Calculated properties

| Formula | Space group | Case | Method | Remark | Result |
|---|---|---|---|---|---|
| MgRhCuSn | F-43m | - | PBEsol+DMFT | - | electronic specific-heat coefficient γ 3.908 mJ/(mol K²) |
| Zr3NiPdAuZn3 | P-6 | - | r²SCAN | - | convex hull distance ΔE_hull 8 meV atom⁻¹; E_coh 4.27 eV atom⁻¹; density of states at the Fermi energy 0.67 per eV per atom; band value of the electronic specific heat coefficient 14.13 mJ/(mol K²); D_calc 9.06 g cm⁻³; SOC-corrected formation energy -0.541 eV atom⁻¹ |
| Mo2VSnSe8 | P3m1 | - | PBEsol+DMFT | - | electronic specific-heat coefficient γ 24.78 mJ/(mol K²) |
| Ba2AgGa3Ge4 | P-4m2 | - | r²SCAN | - | convex hull distance ΔE_hull 62 meV atom⁻¹; E_coh 3.50 eV atom⁻¹; density of states at the Fermi energy 0.35 per eV per atom; band value of the electronic specific heat coefficient 8.2 mJ/(mol K²); D_calc 6.41 g cm⁻³ |
| WPt2Co | Cmcm | under 2 GPa pressure | PBEsol+DMFT | - | electronic specific-heat coefficient γ 15.952 mJ/(mol K²) |
| Ga7Sn | I4/mmm | - | r²SCAN | - | convex hull distance ΔE_hull 170 meV atom⁻¹; E_coh 2.72 eV atom⁻¹; density of states at the Fermi energy 0.37 per eV per atom; band value of the electronic specific heat coefficient 7.04 mJ/(mol K²); D_calc 6.53 g cm⁻³; SOC-corrected formation energy 0.171 eV atom⁻¹ |
| VPd5As | P4/mmm | - | r²SCAN | - | convex hull distance ΔE_hull 0.0 meV atom⁻¹; E_coh 4.37 eV atom⁻¹; density of states at the Fermi energy 0.43 per eV per atom; band value of the electronic specific heat coefficient 7.00 mJ/(mol K²); D_calc 10.07 g cm⁻³ |
| melt-quenched amorphous Hf–Al–O–N (35.2 at.% Hf, 3.9 at.% Al, 30.5 at.% O and 30.5 at.% N) | - | - | r2SCAN+rVV10 | a learned potential made the glass | vibrational entropy at 300 K 2.43 k_B per atom; E_ZPE 69.6 meV atom⁻¹ |
| MgNbIrZn | F-43m | - | r2SCAN, quasi-harmonic to first order, at constant pressure, with the electrons' part, if any | - | r2SCAN isobaric heat capacity at 300 K 93.6 J/(mol K) |
| MgZr2O5 | Cmcm | - | r2SCAN, quasi-harmonic to first order, at constant pressure, with the electrons' part, if any | - | r2SCAN isobaric heat capacity at 300 K 153.6 J/(mol K) |
| Zr2RhZn16 | R3m | - | r²SCAN | - | convex hull distance ΔE_hull 33 meV atom⁻¹; E_coh 2.36 eV atom⁻¹; density of states at the Fermi energy 0.27 per eV per atom; band value of the electronic specific heat coefficient 12.0 mJ/(mol K²); D_calc 7.94 g cm⁻³ |
| ordered PbTe0.5Se0.5 | R-3m | - | r2SCAN+rVV10, harmonic, at constant volume | - | r²SCAN-calculated harmonic lattice heat capacity Cv at 298 K 49.2 J/(mol K) |